PBEsol against the same structure relaxed again run on AlAsO4 in I41md, compare: structure finished: E − E_ref (PBEsol, ref: lower-energy structure in the trial report) = -28 meV/atom